First-principles data

r²SCAN predicts that CaNiCu2 (R-3m) has an interband ε2 at 3 eV of 7.6 and an interband ε2 at 5 eV of 3.7.
r²SCAN predicts that Ca3Tm2UN6 (C2/m) (remark: 4f levels left out) has a convex hull distance ΔE_hull of 0.0 meV/atom and a crystallographic density Dx of 7.51 g/cc.
r²SCAN predicts that the interchange of one As atom and one Ni atom in UNi2As2 (P4/nmm) (charge: 0) has a close anti-site pair energy of 2.24 eV.
r²SCAN predicts that TiPt8 (I4/mmm) has a crystallographic density Dx of 19.59 g/cc, a decomposition energy ΔEd (compound minus competing phases) of -38 meV/atom, a cohesive energy of 6.06 eV/atom and a DOS at the Fermi level of 0.97 per eV per atom.